Computed values

Calculations on ordered Cs0.5Rb0.5PbAs (P3m1) with r2SCAN+rVV10 yield an electron mass (in the ab plane) of 0.26 m_e and an electron mass (along c) of 0.65 m_e. With r2SCAN+rVV10, we obtain for NbI2F2 (Immm) an electron mass (along c) of 2.8 m_e, an electron mass (along a) of 4.9 m_e and an electron mass (along b) of 5.8 m_e. Calculations on FrNiTiOF5 (Imma) with r2SCAN+U yield an electron mass (along a) of 0.70 m_e and an electron mass (along c) of 28 m_e. With DFT (r2SCAN), we obtain for Na5CuO2Te (P4/mmm) an electron mass (in the ab plane) of 1.2 m_e and an electron mass (along c) of 0.78 m_e. With r2SCAN+rVV10, we obtain for C12H20Cl8N2Ni3O2 (P-1) an electron mass (along [1−10]) of 11 m_e. Calculations on C18H16ClNO (P21) with r2SCAN+rVV10 yield an electron mass (along a) of 1.5 m_e and an electron mass (along b) of 1.7 m_e. With r2SCAN+U, we obtain for SrMnO2I (Cmcm) an electron mass (along c) of 0.89 m_e and an electron mass (along a) of 30 m_e. With r2SCAN+U, we obtain for double perovskite Ca2FeOsO6 (P21/c) an electron mass (along b) of 2.1 m_e, an electron mass (at 3° from the normal to the ab plane) of 3.5 m_e and an electron mass (at 3° from a) of 4.7 m_e. With r2SCAN+rVV10, we obtain for C17H19IrOS (P-1) an electron mass (at 12° from [01−1]) of 12 m_e and an electron mass (at 14° from [011]) of 24 m_e. With r2SCAN+U, we obtain for BaV8O16 (P-1) an electron mass (at 3° from a) of 4.8 m_e, an electron mass (at 39° from the normal to the ab plane) of 9.5 m_e and an electron mass (at 40° from the normal to the ac plane) of 23 m_e. With r2SCAN+U, we obtain for Co2V2O5(SeO3)2 (P21/m) an electron mass (along b) of 1.1 m_e and an electron mass (along a) of 3.6 m_e. With DFT (r2SCAN), we obtain for Cu2MgCr4S8 (R-3m) an electron mass (in the ab plane) of 0.90 m_e and an electron mass (along c) of 0.61 m_e. With DFT (r2SCAN), we obtain for BaHfSi2O7 (C2) an electron mass (at 17° from [101]) of 1.4 m_e, an electron mass (at 7° from [10−1]) of 2.6 m_e and an electron mass (along b) of 4.8 m_e. With DFT (r2SCAN), we obtain for AuPuO5 (P-1) an electron mass (at 14° from c) of 0.67 m_e, an electron mass (at 18° from b) of 1.2 m_e and an electron mass (at 22° from the normal to the bc plane) of 2.1 m_e. With DFT (r2SCAN), we obtain for RaBAsO5 (P3121) an electron mass (in the ab plane) of 0.45 m_e and an electron mass (along c) of 0.54 m_e. With r2SCAN+rVV10, we obtain for KSnVTe4 (Pm) an electron mass (along b) of 0.71 m_e, an electron mass (at 19° from [10−1]) of 4.2 m_e and an electron mass (at 7° from [101]) of 6.8 m_e.